Task: estimate the r2SCAN+rVV10 result for C₁₇H₁₁LaO₁₁ (No. 2).
Answer: field gradient Vzz (La) 8.71 ×10²¹ V/m², field gradient's asymmetry (La) 0.74, quadrupole coupling size (La) 43.4 MHz and highest NQR line (La) 8.76 MHz

Task: estimate the r²SCAN result for the Y-Mg-Cu compound YMg₁₁Cu (No. 12).
Answer: field gradient Vzz (Y) -0.78 ×10²¹ V/m², field gradient's asymmetry (Y) 0.76, field gradient Vzz (Cu) -1.00 ×10²¹ V/m², field gradient's asymmetry (Cu) 0.20, quadrupole coupling size (Cu) 5.34 MHz and highest NQR line (Cu) 2.69 MHz

Task: estimate the r2SCAN+U result for Ruddlesden-Popper Co₂Sr₃O₇.
Answer: field gradient Vzz (Co) 14.5 ×10²¹ V/m², field gradient's asymmetry (Co) 0.00, quadrupole coupling size (Co) 147 MHz and highest NQR line (Co) 31.5 MHz

Q: What does r²SCAN give for Y₇Cu₂Te₂ (yttrium copper telluride) (No. 44)?
A: The field gradient Vzz (Cu) is 2.97 ×10²¹ V/m², the field gradient's asymmetry (Cu) is 0.48, the quadrupole coupling size (Cu) is 15.8 MHz and the highest NQR line (Cu) is 8.19 MHz.

Q: What does r²SCAN give for Rh2VIn (I4/mmm)?
A: The field gradient Vzz (In) is 0.32 ×10²¹ V/m², the field gradient's asymmetry (In) is 0.80, the quadrupole coupling size (In) is 6.06 MHz and the highest NQR line (In) is 0.956 MHz.

Q: What does r²SCAN give for V₃P (vanadium phosphide) (No. 82)?
A: The field gradient Vzz (P) is 2.70 ×10²¹ V/m² and the field gradient's asymmetry (P) is 0.49.

Q: What does r²SCAN give for the La-Pt-Sn compound LaPtSn₃ (No. 11)?
A: The field gradient Vzz (La) is -8.45 ×10²¹ V/m², the field gradient's asymmetry (La) is 0.68, the quadrupole coupling size (La) is 42.1 MHz and the highest NQR line (La) is 8.58 MHz.

Task: estimate the r²SCAN result for the Mg-Pt-Au compound MgPtAu₂ (No. 123).
Answer: field gradient Vzz (Mg) 0.71 ×10²¹ V/m², field gradient's asymmetry (Mg) 0.00, quadrupole coupling size (Mg) 3.40 MHz and highest NQR line (Mg) 1.02 MHz